Simulation summary

Compound, Symmetry, Functional, Unit-cell volume (Z = 4) [Å³], Volume per atom [Å³]
GdNiSn, "Pnma, orthorhombic", DFT-r2SCAN, 247.7, 20.64